Computed values

| compound | symmetry | system | method | remark | result |
|---|---|---|---|---|---|
| Al2SSe2 | #9 | - | DFT-PBEsol | doubtful: two programs disagree under PBEsol | volume 23.6 Å³ per atom |
| LuGeSe3 | P-31c | neutral Se vacancy | HSE06+D3 | - | change of the net moment by a vacancy 0.00 μB |
| HgTe | #154 | substitutional F impurity at the Te site | DFT-HSE06 | - | transition level above valence band (+1/-1) 0.60 eV; transition level below conduction band (+1/-1) 0.35 eV |
| CdAsP | #24 | - | a thermal average over PBEsol's bands (fitted to HSE06's, with spin-orbit coupling) | - | holes' conductivity mass on HSE06's bands 0.584 mₑ |